DFT results

| formula | space group | theory | result |
|---|---|---|---|
| CdHgOSe | Pca2₁, No. 29 | HSEsol | cell volume 332.3 Å³; number of formula units Z 4; volume per atom 20.77 Å³ |
| AgGaCl4 | I-4 | r2SCAN+rVV10 | cell volume 320.9 Å³; number of formula units Z 2 |
| Ta8SiC3 | P-3m1 | HSE06 hybrid DFT | cell volume 176.6 Å³; number of atoms in the cell 12; volume per atom 14.72 Å³ |
| Pb3Hg5S8 | P3m1 | DFT (PBEsol) | cell volume 455.5 Å³; number of formula units Z 1 |
| Pd₂EuLiAs₂ | P3̄m1, No. 164 | r2SCAN meta-GGA | cell volume (Z = 1) 109.4 Å³; volume per atom 18.24 Å³ |
| ordered Ge₀.₂₅Si₀.₇₅ | Fmm2, No. 42 | GFN1-xTB (tight binding) | cell volume (16 atoms) 379.3 Å³ |
| C₁₁H₂₀Cl₃NO₃ | P2₁, No. 4 | r2SCAN+rVV10 | cell volume 722.0 Å³; number of formula units Z 2 |
| Mg2V4O9 | Cc | r2SCAN+U | cell volume (60 atoms) 599.4 Å³; volume per atom 9.990 Å³ |
| Si3C | C2/m | BLYP | cell volume 254.8 Å³; number of formula units Z 4 |
| YKSTe | R3m, No. 160 | LAK | cell volume (hexagonal axes) 373.1 Å³; number of atoms in the cell 12; volume per atom 31.09 Å³ |
| Pd₃Ir | Pm3̄m, No. 221 | DFT (PBEsol) | cell volume 57.36 Å³; number of formula units Z 1 |
| Si₅CGe₄ | Imm2, No. 44 | MACE-MPA-0 (machine-learned potential) | cell volume 384.3 Å³; number of formula units Z 2 |
| AlNb₂Ta | P4/mmm, No. 123 | HSE06 hybrid DFT | cell volume (Z = 1) 69.18 Å³ |
| CsNaMg2Bi2 | P4mm | PET-OMat-S (machine-learned potential) | cell volume (6 atoms) 225.4 Å³ |
| Nb₃MoC₂N₂ | P3m1, No. 156 | HSE12+SOC | cell volume 85.28 Å³; number of formula units Z 1 |
| GeSb₂Se₄ | I4̄m2, No. 119 | r2SCAN meta-GGA | cell volume (14 atoms) 364.9 Å³; volume per atom 26.06 Å³ |
| half-Heusler BiNiMg | - | DFT (PBEsol) | cell volume (Z = 4) 235.2 Å³; volume per atom 19.60 Å³ |
| Zr₂N₂Te | P6₃/mmc, No. 194 | PET-MAD-S 1.6 (machine-learned potential) | cell volume 167.4 Å³; number of formula units Z 2 |
| cubic platinum dibismuthide | - | N12 | cell volume (12 atoms) 307.7 Å³; volume per atom 25.64 Å³ |
| MnFeO₃ | P2₁/m, No. 11 | r2SCAN meta-GGA | cell volume (10 atoms) 102.7 Å³; volume per atom 10.27 Å³ |
| BiCdNa | F4̄3m, No. 216 | r2SCAN+D3(BJ) | cell volume (12 atoms) 349.6 Å³ |
| AlGa₂BP₄ | R3m, No. 160 | GFN1-xTB (tight binding) | cell volume (hexagonal axes) 471.4 Å³; number of atoms in the cell 24; volume per atom 19.64 Å³ |
| Sc2MgSi2 | P4/mbm | r2SCAN meta-GGA | cell volume (10 atoms) 186.3 Å³; volume per atom 18.63 Å³ |
| Sn₃S₂Se | P3̄m1, No. 164 | DFT (PBE) | cell volume (6 atoms) 158.9 Å³ |